First-principles data

## CaHe2TiF6 in Fm-3m
DFT (LDA) results
unit cell volume: 532.5 Å³
number of atoms in the cell: 40

## RbPaS3 in Pm-3m
DFT-r2SCAN results
volume of the conventional unit cell: 145.3 Å³
number of atoms in the cell: 5

## Ti3Zn2Al in Cmmm
MACE-MPA-0 (machine-learned potential) results
unit cell volume: 189.0 Å³
number of formula units Z: 2
volume per atom: 15.75 Å³

## CuGeSiP3 in Cm
r2SCAN+rVV10 results
conventional cell volume: 219.8 Å³
number of formula units Z: 2
volume per atom: 18.32 Å³

## B2NP in R3m
DFT (LDA) results
unit cell volume (hexagonal axes, Z = 6): 203.5 Å³

## YIrCuSi2 in I-4m2
DFT-r2SCAN results
unit-cell volume: 160.9 Å³
number of atoms in the cell: 10

## HfSSe in P3m1
r2SCAN+D3(BJ) results
volume of the unit cell (3 atoms): 70.85 Å³

## CdCl2-type CoCl2 in R-3m
DFT (LDA) results
volume of the unit cell (hexagonal axes, Z = 3): 164.7 Å³